GaNiZn in Pmmm by DFT (LDA) => unit cell volume 42.65 Å³, number of formula units Z 1
FeCo5Ga4 in R-3m by DFT-r2SCAN => unit cell volume (hexagonal axes, 30 atoms) 347.7 Å³